Computed values

SrFeTeO6 (space group P-31c) / r2SCAN+U / spin splitting between the valence band edges: 0.95 eV / CBM offset between the two spin channels: 1.33 eV
GeVTe3 (space group #2) / r2SCAN+rVV10 / first-neighbor distance r(Ge–Ge): 2.39 Å / shortest Ge–Te distance: 2.57 Å / shortest V–Te distance: 2.77 Å